Computed values

Pt(111) in contact with Si2N2O(110)
functional: r2SCAN+rVV10
spacing: 1.90 Å